| Crystal | Space group | Method | Result |
|---|---|---|---|
| cubic Cu6MnTaTe8 | F-43m, No. 216 | DFT (r2SCAN) | unit-cell volume (Z = 4) 1667 Å³ |
| NiTi2 | Fm-3m | DFT (r2SCAN) | unit cell volume (12 atoms) 196.9 Å³ |
| Mg4CdS4Te | I4/m | SevenNet-l3i5 (machine-learned potential) | volume of the conventional unit cell (20 atoms) 405.8 Å³ |
| rhombohedral PBr3Cl14 | R3, No. 146 | r2SCAN+D4 | volume of the unit cell (hexagonal axes, 54 atoms) 1527 Å³ |
| monoclinic gadolinium oxide | - | r2SCAN+rVV10 | volume of the conventional unit cell 429.3 Å³; number of atoms in the cell 30 |
| trigonal InAlCO | P3m1, No. 156 | PET-OMAD-S (machine-learned potential) | unit cell volume 54.74 Å³; number of formula units Z 1 |
| hexagonal Ru3B5 | P-6m2, No. 187 | DFT (r2SCAN) | unit cell volume (8 atoms) 73.44 Å³ |
| tetragonal La2ThS4 | I-42d, No. 122 | DFT (r2SCAN) | cell volume V (28 atoms) 652.7 Å³ |
| orthorhombic K3Ni2Br4Cl3 | Immm, No. 71 | r2SCAN+rVV10 | cell volume V 618.5 Å³; number of atoms in the cell 24 |
| Ba3NBi | Pm-3m | DFT (LDA) | cell volume V (5 atoms) 161.0 Å³ |
| orthorhombic iridium disulfide | Pnma, No. 62 | LAK | cell volume V (24 atoms) 416.6 Å³ |
| orthorhombic Sr3GeO | Pnma, No. 62 | r2SCAN+rVV10 | volume of the unit cell 508.4 Å³; number of atoms in the cell 20 |
| Cd2Zn6S5Se3 | P3m1 | DFT-PBEsol | unit-cell volume 346.4 Å³; number of formula units Z 1 |
| tetragonal Co2CuAl | I4/mmm, No. 139 | DFT (r2SCAN) | unit cell volume (8 atoms) 94.08 Å³ |
| cubic tantalum carbide | - | PET-MAD-S 1.6 (machine-learned potential) | unit cell volume 88.76 Å³; number of atoms in the cell 8 |
| Ac2MgZrO6 | R-3 | DFT (r2SCAN) | unit-cell volume (hexagonal axes, 30 atoms) 412.8 Å³ |